DFT results

* Ac2SeTeBr2 [P-3m1]: r2SCAN+rVV10 unit cell volume (Z = 1) 188.9 Å³
* Li2TeCl6 [No. 162]: DFT-r2SCAN unit-cell volume (9 atoms) 203.1 Å³
* Pb6Se2S3 [No. 5]: DFT-PBEsol unit cell volume 611.4 Å³, number of atoms in the cell 22
* C3H9ISn [P21/m]: PET-OMAD-S+D3(BJ) (machine-learned potential) conventional cell volume 341.8 Å³, number of atoms in the cell 28
* Li2Cu4S3 [No. 12]: DFT-r2SCAN volume of the unit cell (Z = 4) 550.4 Å³
* CaAuGa6 [No. 123]: PET-OMat-S (machine-learned potential) unit cell volume (8 atoms) 164.5 Å³, volume per atom 20.56 Å³
* As3Te4 [C2/m]: r2SCAN+D3(BJ) unit-cell volume 391.0 Å³, number of formula units Z 2, volume per atom 27.93 Å³
* NaEuMo2O8 (sodium europium molybdate) [No. 164]: DFT-r2SCAN unit cell volume 205.3 Å³, number of atoms in the cell 12, volume per atom 17.11 Å³